When 1T-PtS2 in P-3m1, no. 164 is calculated with HSE06+D3(BJ), the computed lowest direct bandgap is 1.599 eV.
When monoclinic Ga2Cu2SO3 in Cm, no. 8 (keeping the Cu2In2SO3 lattice) is calculated with GW (G0W0 from HSE06), the computed lowest direct bandgap is 2.095 eV.